First-principles data

crystal; theory; remark; result
spinel cadmium indium sulfide; r²SCAN+rVV10; -; "shear modulus 24 GPa; Young's modulus 65 GPa"
amorphous Ge15Se67Te18; r²SCAN+rVV10; a learned potential made the glass; "density 4.490 g/cm³; Young's modulus 14.104 GPa; mean coordination 2.327; mean bond length 2.444 Å; formation energy -0.044 eV/atom"